At5 Cl1 Na6 in #12; r²SCAN+rVV10; energy above hull: 26 meV/atom; density: 5.07 g/cm³; formation energy with spin-orbit coupling: -1.285 eV/atom
C10H15Cl in #2; r²SCAN+rVV10; energy above hull: 52 meV/atom; cohesive energy: 4.53 eV/atom; density: 1.38 g/cm³
Ba1 F6 Pd1 Sr1 in #41; r2SCAN; energy above hull: 14 meV/atom; cohesive energy: 4.75 eV/atom; density: 4.88 g/cm³
Cl8 K1 Pu1 Sn2 in #2; r²SCAN+rVV10; energy above hull: 65 meV/atom; cohesive energy: 3.62 eV/atom; density: 3.66 g/cm³; formation energy with spin-orbit coupling: -1.767 eV/atom